Calculated properties

Crystal & Space group & Method & Result \\
\hline
CdCoF4 & Cmmm & PET-OMat-S (machine-learned potential) & cell volume V 168.3 Å³; number of formula units Z 2; volume per atom 14.02 Å³ \\
Al3NiTe4Br4 & P1 & rev-vdW-DF2 & cell volume V (12 atoms) 328.3 Å³ \\
LaThO2N & P3m1 & HSE06 & cell volume V 80.60 Å³; number of atoms in the cell 5 \\
VSi2O6 & P-1 & r2SCAN+U & cell volume V (Z = 2) 203.6 Å³ \\
CuGeAsTe & R3m & r2SCAN+rVV10 & cell volume V (hexagonal axes) 290.6 Å³; number of atoms in the cell 12; volume per atom 24.22 Å³ \\
alpha-SrSiO3 & C2/c & PBEsol & cell volume V (Z = 12) 885.0 Å³ \\
Ca4PBiBrCl & P2/m & r2SCAN & cell volume V 235.4 Å³; number of atoms in the cell 8 \\
TaW5 & Cmmm & TPSS & cell volume V (12 atoms) 192.1 Å³ \\